Simulation summary

At the r2SCAN level, Cu2MnTe2 [R-3m] shows a D_calc of 6.79 g/cc and a cohesive energy (E_coh) of 3.35 eV atom⁻¹.

According to r2SCAN, Fe–Co–B amorphous alloy (74 at.% Fe, 8 at.% Co and 18 at.% B) (remark: a learned potential made the glass) has a material density of 7.473 g/cc, an average coordination number Z of 12.365, a bond length (mean) of 2.486 Å and a formation energy per atom (E_form) of 0.024 eV atom⁻¹.

At the r2SCAN level, SrCuMnS3 [P21/m] shows a D_calc of 4.23 g/cc.

According to r2SCAN+rVV10, titanium disulphide [Pnma] has a D_calc of 3.24 g/cc, a signed distance to the hull of all other phases (positive above) of 38 meV atom⁻¹ and a cohesive energy (E_coh) of 5.17 eV atom⁻¹. Measurements on TiS2 (CdI2 type, P-3m1) find a cohesive energy of 326.2 kcal/mol, or 4.715 eV per atom. Measurements on TiS2 (hexagonal, P-3m1) find a density of 3.22 g/cm³.

According to r2SCAN+U, MgMnTi2O6 [R3] has a D_calc of 4.26 g/cc and a signed distance to the hull of all other phases (positive above) of 3 meV atom⁻¹.

According to r2SCAN, ZrZn3 [Fm-3m] has a D_calc of 7.48 g/cc, a cohesive energy (E_coh) of 2.70 eV atom⁻¹ and a DOS at the Fermi level of 0.302 per eV per atom.

At the r2SCAN+rVV10 level, ScAsS [P4/nmm] shows a D_calc of 4.67 g/cc, a signed distance to the hull of all other phases (positive above) of 31 meV atom⁻¹, a cohesive energy (E_coh) of 5.01 eV atom⁻¹ and a DOS at the Fermi level of 0.08 per eV per atom.

According to r2SCAN+rVV10, AgAsSe2 [Cm] (non-spin-polarized) has a D_calc of 6.57 g/cc, a cohesive energy (E_coh) of 3.01 eV atom⁻¹ and a DOS at the Fermi level of 0.011 per eV per atom.